Calculated properties

compound & symmetry & functional & result \\
\hline
hexagonal Ag3B2La & P6/mmm, #191 & DFT (r2SCAN) & cell volume (6 atoms) 96.29 Å³; volume per atom 16.05 Å³ \\
rhombohedral H6LiMn2Re & R-3, #148 & r2SCAN+rVV10 & cell volume (hexagonal axes) 235.5 Å³; number of atoms in the cell 30 \\
Cs4MgAs2Cl12 & R-3m & MACE-MPA-0 (machine-learned potential) & cell volume (hexagonal axes, Z = 3) 1821 Å³ \\
rhombohedral InPY2 & R-3m, #166 & DFT-PBEsol & cell volume (hexagonal axes, Z = 3) 303.1 Å³ \\
cubic RuScZnZr & F-43m, #216 & AM05 & cell volume (16 atoms) 273.9 Å³; volume per atom 17.12 Å³ \\
cubic Co4Ge3Mn4SnTi4 & P-43m, #215 & DFT (r2SCAN) & cell volume 198.8 Å³; number of atoms in the cell 16; volume per atom 12.42 Å³ \\
tetragonal C3Ta2V & I4/mmm, #139 & DFT (r2SCAN) & cell volume 127.0 Å³; number of atoms in the cell 12; volume per atom 10.58 Å³ \\
monoclinic Al2Ga2N3P & Cm, #8 & DFT (r2SCAN) & cell volume (Z = 2) 206.5 Å³ \\
orthorhombic AsHfMgPt2Sb & Fdd2, #43 & PET-OMAD-S (machine-learned potential) & cell volume (48 atoms) 960.5 Å³; volume per atom 20.01 Å³ \\
tetragonal FeO2SiSr & P4/mmm, #123 & DFT-PBEsol & cell volume 71.74 Å³; number of formula units Z 1 \\
orthorhombic Ag7Br3Te2 & Cmc2_1, #36 & DFT (r2SCAN) & cell volume (Z = 4) 1230 Å³; volume per atom 25.62 Å³ \\
hexagonal Ge7Ni18Si2 & P-6m2, #187 & DFT (r2SCAN) & cell volume (27 atoms) 314.3 Å³ \\
tetragonal Ga2MgTe4 & P-42m, #111 & PBEsol+D3 & cell volume (7 atoms) 216.1 Å³ \\
trigonal HfO8Ti3 & P3m1, #156 & MACE-MPA-0 (machine-learned potential) & cell volume 315.8 Å³; number of formula units Z 1; volume per atom 26.32 Å³ \\
cubic GaIr2Zn & Fm-3m, #225 & DFT (r2SCAN) & cell volume (16 atoms) 218.8 Å³; volume per atom 13.67 Å³ \\
cubic Cr4InMo & F-43m, #216 & PET-OMat-S (machine-learned potential) & cell volume 327.8 Å³; number of atoms in the cell 24; volume per atom 13.66 Å³ \\
monoclinic CuI6MnRb2 & Cm, #8 & r2SCAN+U+rVV10 & cell volume (Z = 2) 754.6 Å³ \\
VCr & C2/c & DFT-PBEsol & cell volume (8 atoms) 95.48 Å³ \\
Heusler Co2FeGe & Fm-3m & DFT-PBE & cell volume 188.5 Å³; number of atoms in the cell 16 \\
hexagonal Al3AuSi2Y3 & P-62m, #189 & HSEsol & cell volume 173.5 Å³; number of formula units Z 1 \\
moganite (SiO2) & C2/c & SCAN+rVV10 & cell volume (36 atoms) 438.4 Å³ \\
cubic AsNiTm & F-43m, #216 & PET-OMat-S (machine-learned potential) & cell volume (12 atoms) 219.7 Å³ \\
SrCaBa2Zr4O12 & I4/mmm & rigid-ion Morse (force field) & cell volume (40 atoms) 579.5 Å³; volume per atom 14.49 Å³ \\
trigonal HfMo3S6Te2 & P3m1, #156 & rev-vdW-DF2 & cell volume 246.3 Å³; number of atoms in the cell 12 \\